First-principles data

Within DFT-r2SCAN, Ba₃Hf₂O₅S₂ in No. 139 is found to have a unit-cell volume of 439.0 Å³, a number of formula units Z of 2 and a volume per atom of 18.29 Å³.
Sr₂Cu₂MgZrSe₆ in No. 14 was studied in DFT-r2SCAN, where its unit-cell volume equals 546.7 Å³ and its number of atoms in the cell equals 24.
ScRuGa₂ in No. 225 was studied in DFT-r2SCAN, where its unit-cell volume equals 244.3 Å³ and its number of formula units Z equals 4.
Within r2SCAN+rVV10, perovskite SmCrO₃ is found to have a unit-cell volume of 223.4 Å³ and a number of formula units Z of 4.
zinc-blende AlP in F-43m was studied in DFT (LDA), where its unit-cell volume equals 160.0 Å³ and its number of formula units Z equals 4.
Within SevenNet-0 (machine-learned potential), Fe3PdPtNi7 in Pmmm is found to have a unit-cell volume of 141.2 Å³ and a number of formula units Z of 1.
LiAuGe in No. 194 was studied in DFT-PBEsol, where its unit-cell volume (Z = 2) equals 97.63 Å³.
Within vdW-DF3-opt1, K₂AlH₅ in No. 123 is found to have a unit-cell volume (Z = 1) of 117.6 Å³.
Hf₃ZrSn₂ in No. 115 was studied in DFT-r2SCAN, where its unit-cell volume (6 atoms) equals 134.9 Å³.
Within DFT-r2SCAN, LiPtIn₂ in No. 63 is found to have a unit-cell volume of 325.3 Å³ and a number of atoms in the cell of 16.
Within MACE-MPA-0 (machine-learned potential), NbSe in No. 187 is found to have a unit-cell volume (2 atoms) of 35.12 Å³ and a volume per atom of 17.56 Å³.
Within PBE+D3(BJ), HfMo2ReS8 in P3m1 is found to have a unit-cell volume of 218.3 Å³ and a number of atoms in the cell of 12.